compound, space group, functional, result
Ca2 Mg1 Mn1 Se4, P2/m, r2SCAN, average phonon frequency of the Ca atoms 180 cm^-1; average phonon frequency of the Mg atoms 189 cm^-1; average phonon frequency of the Mn atoms 117 cm^-1; average phonon frequency of the Se atoms 130 cm^-1
Cu1 Ga1 Mn1 Se3, Cm, r2SCAN, mean vibrational frequency 152 cm^-1; Debye characteristic temperature from the first moment of the phonon spectrum 292 K; largest phonon DOS gap 0 cm^-1; ZPVE 28.3 meV/atom; cv at 298 K 0.334 J/(g K)
Al2 Cu1 O4, I4₁/amd, r2SCAN, average phonon frequency of the Cu atoms 171 cm^-1; average phonon frequency of the Al atoms 422 cm^-1; average phonon frequency of the O atoms 507 cm^-1
O7 S1 Te2, Pmn2₁, r2SCAN+rVV10, average phonon frequency of the Te atoms 171 cm^-1; average phonon frequency of the S atoms 659 cm^-1; average phonon frequency of the O atoms 464 cm^-1
PtSnS4, C2/m, r2SCAN+rVV10, average phonon frequency of the Pt atoms 154 cm^-1; average phonon frequency of the Sn atoms 146 cm^-1; average phonon frequency of the S atoms 278 cm^-1
CH₃O₃PSn, P2₁/c, r2SCAN+rVV10, average phonon frequency of the Sn atoms 123 cm^-1; average phonon frequency of the H atoms 1585 cm^-1; average phonon frequency of the C atoms 708 cm^-1; average phonon frequency of the P atoms 605 cm^-1; average phonon frequency of the O atoms 481 cm^-1
β-PtO₂, -, r2SCAN, average phonon frequency of the Pt atoms 206 cm^-1; average phonon frequency of the O atoms 534 cm^-1